Computed values

Hf₂Ge (I4/mcm)
functional: DFT (r2SCAN)
product of bulk resistivity and electron mean free path: 19.1 10⁻¹⁶ Ω m²
resistivity–mean free path product along the most favorable axis: 11.0 10⁻¹⁶ Ω m²
ρλ figure of merit along the least favorable axis: 30.2 10⁻¹⁶ Ω m²
spin polarization of the current (negative for minority spin): 0.00 %

Na₂Ba₃HgPo₂Te₂ (R-3m)
functional: r2SCAN+rVV10
bulk modulus K: 28 GPa

Rb₂Te₅ (C2/m), electrons as charge carriers
functional: HSE06 + spin-orbit coupling
maximum power factor per unit relaxation time (PF/τ) at room temperature: 32 ×10¹⁰ W/(m K² s)
maximum power factor per unit relaxation time (PF/τ) at 600 K: 72 ×10¹⁰ W/(m K² s)
maximum power factor per unit relaxation time (PF/τ) at 900 K: 100 ×10¹⁰ W/(m K² s)

C₇H₁₀N₂O₂ (P-1)
functional: r2SCAN+rVV10
effective electron mass at 4° to the [101] direction: 3.8 m₀
effective electron mass at 17° to the [10−1] direction: 18 m₀
m_e* at 11° from the (010) plane normal: 22 m₀

In4GaAs4P (R3m)
functional: DFT (PBEsol)
V/N: 26.6 Å³ per atom

Ca₂MnTiO₆ (I4/m)
functional: hybrid DFT (HSE06)
computed energy gap: 2.94 eV

InAlO₃ (R-3)
functional: DFT (r2SCAN)
bulk modulus K: 210 GPa

TlCaSBr (R3m)
functional: hybrid DFT (HSE06)
computed minimum direct energy gap: 3.59 eV
computed SOC-corrected band gap: 2.94 eV
computed minimum vertical band gap in the presence of SOC: 3.46 eV